Within PBE+D3(BJ), Bi2Sb2Se3Te3 (Pm) is found to have a volume of the conventional unit cell of 297.8 Å³ and a number of formula units Z of 1. K2HgSe (Fm-3m) was studied in r2SCAN, where its volume of the conventional unit cell equals 501.6 Å³ and its number of formula units Z equals 4.